First-principles data

Mg2ZrAu3 in P4/mmm by r²SCAN -> zirconium 4d density of states at the Fermi energy per eV per zirconium atom 1.09, gold 5d density of states at the Fermi energy per eV per gold atom 0.078
tetragonal Ba₂Pd₄InAs₃ in P-4m2 by r²SCAN -> barium 5d density of states at the Fermi energy per eV per barium atom 0.52, palladium 4d density of states at the Fermi energy per eV per palladium atom 0.43, indium 5s density of states at the Fermi energy per eV per indium atom 0.11, indium 5p density of states at the Fermi energy per eV per indium atom 0.66, arsenic 4s density of states at the Fermi energy per eV per arsenic atom 0.049, arsenic 4p density of states at the Fermi energy per eV per arsenic atom 0.66